Calculated properties

[r2SCAN] Ti4Mn6AlGe [R-3m]: mass density = 5.93 g/cm3, cohesion energy = 4.04 eV per atom, DOS(E_F) = 0.68 per eV per atom